## Cu2MgLa in Pmmn, no. 59
r²SCAN results
4f-projected local density of states at the Fermi level per eV per lanthanum atom: 0.11
3d-projected local density of states at the Fermi level per eV per copper atom: 0.091